Computed values

ordered AlSe₀.₅S₀.₅ [P6₃mc, hexagonal], freestanding sheet, 2 layers by optB88-vdW => cleavage energy 0.34 J m-2